Task: estimate the r2SCAN + spin-orbit coupling result for positive charge carriers (holes) in KZnB₃O₆ (P-1).
Answer: Seebeck coefficient at 600 K (doping 1e+18 per cm³) 792 μV/K, Seebeck coefficient at 600 K (doping 1e+19 per cm³) 594 μV/K, Seebeck coefficient at 600 K (doping 1e+20 per cm³) 395 μV/K and Seebeck coefficient at 600 K (doping 1e+21 per cm³) 198 μV/K

Task: estimate the r2SCAN + spin-orbit coupling result for positive charge carriers (holes) in strontium peroxide (SrO₂) (C2/c).
Answer: Seebeck coefficient at 600 K (doping 1e+18 per cm³) 868 μV/K, Seebeck coefficient at 600 K (doping 1e+19 per cm³) 670 μV/K, Seebeck coefficient at 600 K (doping 1e+20 per cm³) 471 μV/K and Seebeck coefficient at 600 K (doping 1e+21 per cm³) 274 μV/K

Task: estimate the HSE06 + spin-orbit coupling result for CB electrons in CaTe₂ (I4/mcm).
Answer: Seebeck coefficient at 600 K (doping 1e+18 per cm³) -607 μV/K, Seebeck coefficient at 600 K (doping 1e+19 per cm³) -536 μV/K, Seebeck coefficient at 600 K (doping 1e+20 per cm³) -342 μV/K and Seebeck coefficient at 600 K (doping 1e+21 per cm³) -164 μV/K

Task: estimate the r2SCAN + spin-orbit coupling result for holes in La4SiO8 (Pnma).
Answer: Seebeck coefficient at 600 K (doping 1e+18 per cm³) 763 μV/K, Seebeck coefficient at 600 K (doping 1e+19 per cm³) 565 μV/K, Seebeck coefficient at 600 K (doping 1e+20 per cm³) 366 μV/K and Seebeck coefficient at 600 K (doping 1e+21 per cm³) 170 μV/K

Q: What does HSE06 + spin-orbit coupling give for positive charge carriers (holes) in YInWO₆ (P4₂nm)?
A: The Seebeck coefficient at 600 K (doping 1e+18 per cm³) is 690 μV/K, the Seebeck coefficient at 600 K (doping 1e+19 per cm³) is 492 μV/K, the Seebeck coefficient at 600 K (doping 1e+20 per cm³) is 296 μV/K and the Seebeck coefficient at 600 K (doping 1e+21 per cm³) is 122 μV/K.

Task: estimate the r2SCAN + spin-orbit coupling result for positive charge carriers (holes) in Zr₂RuPdSb₂ (I-42d) (remark: The undoped crystal's own electrons and holes change the coefficient by 10 μV/K or more up to 10¹⁹ per cm³ at 900 K, and the second set's often at heavier doping and lower temperature too. Those values hang on the gap, and on giving electrons and holes the same relaxation time. HSE06 gives these bands a gap of 1.14 eV).
Answer: Seebeck coefficient at 600 K (doping 1e+18 per cm³) 728 μV/K, Seebeck coefficient at 600 K (doping 1e+19 per cm³) 532 μV/K, Seebeck coefficient at 600 K (doping 1e+20 per cm³) 341 μV/K and Seebeck coefficient at 600 K (doping 1e+21 per cm³) 180 μV/K

Q: What does HSE06 + spin-orbit coupling give for positive charge carriers (holes) in In₇GeIrO₈ (F-43m)?
A: The Seebeck coefficient at 600 K (doping 1e+18 per cm³) is 799 μV/K, the Seebeck coefficient at 600 K (doping 1e+19 per cm³) is 600 μV/K, the Seebeck coefficient at 600 K (doping 1e+20 per cm³) is 402 μV/K and the Seebeck coefficient at 600 K (doping 1e+21 per cm³) is 201 μV/K.

Q: What does r2SCAN + spin-orbit coupling give for CB electrons in rubidium hydrosulfide (RbSH) (P2₁/m)?
A: The Seebeck coefficient at 600 K (doping 1e+18 per cm³) is -470 μV/K, the Seebeck coefficient at 600 K (doping 1e+19 per cm³) is -276 μV/K and the Seebeck coefficient at 600 K (doping 1e+20 per cm³) is -110 μV/K.

Q: What does r2SCAN + spin-orbit coupling give for positive charge carriers (holes) in LaMgAuP₂ (P3m1) (remark: The undoped crystal's own electrons and holes change the coefficient by 10 μV/K or more up to 10¹⁸ per cm³ at 600 K and up to 10¹⁹ at 900 K, and the second set's often at heavier doping and lower temperature too. Those values hang on the gap, and on giving electrons and holes the same relaxation time. r2SCAN usually makes a gap too narrow. HSE06 gives these bands a gap of 0.81 eV)?
A: The Seebeck coefficient at 600 K (doping 1e+18 per cm³) is 439 μV/K, the Seebeck coefficient at 600 K (doping 1e+19 per cm³) is 348 μV/K, the Seebeck coefficient at 600 K (doping 1e+20 per cm³) is 171 μV/K and the Seebeck coefficient at 600 K (doping 1e+21 per cm³) is 53 μV/K.

Task: estimate the r2SCAN + spin-orbit coupling result for electrons in K3Na(SO4)2 (P-3m1).
Answer: Seebeck coefficient at 600 K (doping 1e+18 per cm³) -497 μV/K, Seebeck coefficient at 600 K (doping 1e+19 per cm³) -302 μV/K and Seebeck coefficient at 600 K (doping 1e+20 per cm³) -127 μV/K

Task: estimate the HSE06 + spin-orbit coupling result for positive charge carriers (holes) in hexagonal Rb₃Bi.
Answer: Seebeck coefficient at 600 K (doping 1e+18 per cm³) -65 μV/K, Seebeck coefficient at 600 K (doping 1e+19 per cm³) -61 μV/K and Seebeck coefficient at 600 K (doping 1e+21 per cm³) 149 μV/K

Q: What does r2SCAN + spin-orbit coupling give for CB electrons in Ba₃ThSe₇ (Imm2) (remark: The undoped crystal's own electrons and holes change the coefficient by 10 μV/K or more up to 10¹⁸ per cm³ at 900 K, and the second set's often at heavier doping and lower temperature too. Those values hang on the gap, and on giving electrons and holes the same relaxation time. r2SCAN usually makes a gap too narrow. HSE06 gives these bands a gap of 1.72 eV)?
A: The Seebeck coefficient at 600 K (doping 1e+18 per cm³) is -600 μV/K, the Seebeck coefficient at 600 K (doping 1e+19 per cm³) is -402 μV/K, the Seebeck coefficient at 600 K (doping 1e+20 per cm³) is -206 μV/K and the Seebeck coefficient at 600 K (doping 1e+21 per cm³) is -36 μV/K.

Task: estimate the r2SCAN + spin-orbit coupling result for holes in Rb2SnI6 (Fm-3m) (remark: The undoped crystal's own electrons and holes change the coefficient by 10 μV/K or more up to 10¹⁹ per cm³ at 300 K, up to 10²⁰ at 600 K and up to 10²⁰ at 900 K, and the second set's often at heavier doping and lower temperature too. Those values, of which some even have their sign reversed, hang on the gap, and on giving electrons and holes the same relaxation time. r2SCAN usually makes a gap too narrow. HSE06 gives these bands a gap of 0.56 eV).
Answer: Seebeck coefficient at 600 K (doping 1e+18 per cm³) -74 μV/K, Seebeck coefficient at 600 K (doping 1e+19 per cm³) 27 μV/K, Seebeck coefficient at 600 K (doping 1e+20 per cm³) 237 μV/K and Seebeck coefficient at 600 K (doping 1e+21 per cm³) 111 μV/K

Q: What does HSE06 + spin-orbit coupling give for positive charge carriers (holes) in SiPN₃ (P2₁)?
A: The Seebeck coefficient at 600 K (doping 1e+18 per cm³) is 755 μV/K, the Seebeck coefficient at 600 K (doping 1e+19 per cm³) is 557 μV/K, the Seebeck coefficient at 600 K (doping 1e+20 per cm³) is 360 μV/K and the Seebeck coefficient at 600 K (doping 1e+21 per cm³) is 172 μV/K.

Q: What does r2SCAN + spin-orbit coupling give for CB electrons in ZnBeS₂ (Pmn2₁)?
A: The Seebeck coefficient at 600 K (doping 1e+18 per cm³) is -511 μV/K, the Seebeck coefficient at 600 K (doping 1e+19 per cm³) is -318 μV/K, the Seebeck coefficient at 600 K (doping 1e+20 per cm³) is -160 μV/K and the Seebeck coefficient at 600 K (doping 1e+21 per cm³) is -58 μV/K.

Task: estimate the HSE06 + spin-orbit coupling result for CB electrons in Hf₂TiPd₄As₄ (Pm).
Answer: Seebeck coefficient at 600 K (doping 1e+18 per cm³) 9 μV/K, Seebeck coefficient at 600 K (doping 1e+19 per cm³) 7 μV/K, Seebeck coefficient at 600 K (doping 1e+20 per cm³) -6 μV/K and Seebeck coefficient at 600 K (doping 1e+21 per cm³) -46 μV/K